Computed values

CaRh$_{3}$InGe in P$\bar{6}$m2 | N12 | cell volume V: 109.9 Å³ | number of atoms in the cell: 6
La2Rh4NiPtB2 in I4/mmm, No. 139 | r²SCAN-L | unit cell volume: 311.9 Å³ | number of atoms in the cell: 20
RbInSbH in P3m1 | WC | unit cell volume (4 atoms): 115.9 Å³
AgCuCdSnSe$_{4}$ in I$\bar{4}$ | r²SCAN+rVV10 | unit-cell volume (16 atoms): 412.3 Å³
Ba$_{2}$LaFeO$_{6}$ in Fm$\bar{3}$m | SevenNet-0 (machine-learned potential) (remark: not the ground state) | cell volume V: 617.4 Å³ | number of atoms in the cell: 40 | volume per atom: 15.43 Å³
ReFeNi$_{2}$ in Pmmm | r2SCAN meta-GGA | volume of the conventional unit cell (4 atoms): 47.88 Å³
YZr2Ni3Al3 in Ima2 | PET-OMat-S (machine-learned potential) | unit cell volume: 601.2 Å³ | number of atoms in the cell: 36
La$_{3}$InB in Pm$\bar{3}$m | PET-OMat-S (machine-learned potential) | cell volume: 151.5 Å³ | number of atoms in the cell: 5
V$_{2}$N in I4$_{1}$/amd | SevenNet-l3i5 (machine-learned potential) | volume of the conventional unit cell (Z = 4): 125.9 Å³
Sr3Au8 in Immm | r2SCAN meta-GGA | cell volume: 524.5 Å³ | number of atoms in the cell: 22
γ-Ge$_{3}$N$_{4}$ | PBEsol+D3(BJ) | volume of the conventional unit cell (56 atoms): 548.2 Å³
In2O3 in C2/m | SevenNet-0 (machine-learned potential) | conventional cell volume: 275.7 Å³ | number of atoms in the cell: 20